Q: What does r²SCAN give for Ga2Mg3Y2 (space group C2/m)?
A: The interband ε_2 at 0.5 eV is 55, the interband ε_2 at 0.75 eV is 46, the interband ε_2 at 1 eV is 36, the interband ε_2 at 1.25 eV is 21, the interband ε_2 at 1.5 eV is 19 and the interband ε_2 at 2 eV is 17.